Computed values

1. TaWMo2 (F-43m): r²SCAN lowest optical phonon at the zone centre (negative if imaginary) 188.3 cm⁻¹, electron-phonon coupling constant λ 0.244, electrons' mean free path at 300 K 18.39 nm
2. Al2PSb (P-4m2, No. 115), +2.4% uniaxial strain along [110]: PBEsol lowest optical phonon at the zone centre (negative if imaginary) 90.35 cm⁻¹, mean lattice thermal conductivity at 300 K 32.64 W/(m K), lattice thermal conductivity across the c axis at 300 K 36.66 W/(m K), lattice thermal conductivity along the c axis at 300 K 24.60 W/(m K), mean lattice thermal conductivity at 300 K with a single isotope of each element 33.47 W/(m K)
3. KLi2Sb (Fm-3m, No. 225): PET-OMAD-S (machine-learned potential) lowest optical phonon at the zone centre (negative if imaginary) 121.4 cm⁻¹
4. indium monoselenide (InSe), freestanding sheet: LDA lowest optical phonon at the zone centre (negative if imaginary) 66.42 cm⁻¹
5. fluorite calcium fluoride: PBEsol+D3 lowest optical phonon at the zone centre (negative if imaginary) 255.8 cm⁻¹
6. alpha-Ta2C (P-3m1), -3.6% biaxial strain in the (0001) plane: PET-MAD-S 1.6 (machine-learned potential) lowest optical phonon at the zone centre (negative if imaginary) 122.8 cm⁻¹
7. RbSrLaWO6 (F-43m): PBE lowest optical phonon at the zone centre (negative if imaginary) -156.5 cm⁻¹, mean electronic relative permittivity 4.589, long-wavelength refractive index (mean over directions) 2.142, birefringence (extraordinary less ordinary index) 0.000
8. V2TlS2 (I4/mmm, No. 139): PBE lowest optical phonon at the zone centre (negative if imaginary) 34.58 cm⁻¹